{"formula": "amorphous ZnSnO3", "case": "Va_O center, averaged over sites", "xc": "DFT (r2SCAN)", "remark": "the same calculation in HSE06 failed its lab check; a learned potential made the glass; only 2 of 6 sites gave a value", "E(0/2-) - E_VBM [eV]": 2.39}
{"formula": "MgHg2CdTe4", "sg": "I-42m", "case": "Al on Mg's site", "xc": "r²SCAN+rVV10 with HSE06 band edges", "E(+/0) - E_VBM [eV]": 1.11, "E_CBM - E(+/0) [eV]": 0.01}
{"formula": "amorphous WO3", "case": "Co_W center, averaged over sites", "xc": "DFT (r2SCAN)", "remark": "the same calculation in HSE06 failed its lab check; a learned potential made the glass", "E(0/-) - E_VBM [eV]": 1.25, "E(-/2-) - E_VBM [eV]": 1.01, "E(2-/3-) - E_VBM [eV]": 1.57, "E(3-/4-) - E_VBM [eV]": 2.34, "E(0/2-) - E_VBM [eV]": 1.13, "E(-/3-) - E_VBM [eV]": 1.29}
{"formula": "c-Si", "case": "In_Si-Ni_i associate", "xc": "DFT (r2SCAN)", "E(+/0) - E_VBM [eV]": 0.06, "E(0/-) - E_VBM [eV]": 0.37}
{"formula": "type-II clathrate Ge", "sg": "Fd-3m", "case": "B_Ge center, site at 0.12 0.12 0.12, multiplicity 8, Wyckoff letter a", "measured": "Ge (diamond, Fd-3m): defect level above the valence band = 0.01 eV (for B, acceptor); Ge (phase not stated): defect level above the valence band = 0.0104 eV (for B, 50 to 300 K, acceptor, electrical measurements)", "xc": "r²SCAN with HSE06 band edges", "E(0/-) - E_VBM [eV]": 0.07, "E_CBM - E(0/-) [eV]": 1.34}
{"formula": "tetragonal Ba2YTaO6", "case": "Ba_Y center", "xc": "r²SCAN with HSE06 band edges", "E(0/-) - E_VBM [eV]": 1.14, "E_CBM - E(0/-) [eV]": 3.93}
{"formula": "SrMg2Bi2", "sg": "P-3m1", "case": "H_i center", "xc": "DD-RSH-CAM", "E(+/-) - E_VBM [eV]": 0.27, "E_CBM - E(+/-) [eV]": 1.00}
{"formula": "In2TeO6", "sg": "P321", "case": "Sb_Te center, site at 0 0 0, multiplicity 1, Wyckoff letter a", "xc": "r²SCAN with HSE06 band edges", "remark": "further charges may be stable", "E(0/-) - E_VBM [eV]": 1.10, "E_CBM - E(0/-) [eV]": 1.99}
{"formula": "Sr2AlGeP", "sg": "P21/m", "case": "N on Ge's site", "xc": "r²SCAN+rVV10 with HSE06 band edges", "E(+/0) - E_VBM [eV]": 0.48, "E_CBM - E(+/0) [eV]": 0.21, "E(0/-) - E_VBM [eV]": 0.56, "E_CBM - E(0/-) [eV]": 0.12}
{"formula": "Lu3Ga5O12", "sg": "Ia-3d", "case": "Mg_Lu center", "xc": "DD-RSH-CAM", "remark": "further charges may be stable", "E(0/-) - E_VBM [eV]": 2.09, "E_CBM - E(0/-) [eV]": 4.56}
{"formula": "chalcopyrite ZnSnN2", "case": "Sn_i center", "xc": "r²SCAN with HSE06 band edges", "remark": "further charges may be stable", "E(4+/3+) - E_VBM [eV]": 1.05, "E_CBM - E(4+/3+) [eV]": 0.12, "E(3+/2+) - E_VBM [eV]": 1.11, "E_CBM - E(3+/2+) [eV]": 0.07, "E(2+/+) - E_VBM [eV]": 1.14, "E_CBM - E(2+/+) [eV]": 0.03}
{"formula": "anatase TiO2", "sg": "I4_1/amd", "case": "Va_O-Va_O associate", "xc": "hybrid DFT (HSE06)", "remark": "the host may rearrange around v_O–v_O(+3); at or just beyond a band edge in HSE06", "E(4+/3+) - E_VBM [eV]": 3.73, "E_CBM - E(4+/3+) [eV]": -0.08}
{"formula": "AgZn2AlSe4", "sg": "I-42m", "case": "N on Se's site", "xc": "DD-RSH-CAM", "remark": "further charges may be stable", "E(+/-) - E_VBM [eV]": 0.47, "E_CBM - E(+/-) [eV]": 2.36}
{"formula": "orthorhombic CdP2", "case": "Va_Cd center", "xc": "r²SCAN with HSE06 band edges", "remark": "further charges may be stable", "E(0/-) - E_VBM [eV]": 0.21, "E_CBM - E(0/-) [eV]": 1.91, "E(-/2-) - E_VBM [eV]": 0.57, "E_CBM - E(-/2-) [eV]": 1.54}
{"formula": "ordered In0.125Ga0.875As", "sg": "F-43m", "case": "Mg_Ga center, on the 4b lattice site at 0.5, 0.5, 0.5", "xc": "hybrid DFT (HSE06)", "E(0/-) - E_VBM [eV]": 0.03, "E_CBM - E(0/-) [eV]": 1.02}
{"formula": "ScInTe3", "sg": "Cmc2_1", "case": "Va_In center", "xc": "hybrid DFT (HSE06)", "remark": "further charges may be stable", "E(+/-) - E_VBM [eV]": 0.31, "E_CBM - E(+/-) [eV]": 0.85, "E(-/3-) - E_VBM [eV]": 0.79, "E_CBM - E(-/3-) [eV]": 0.37}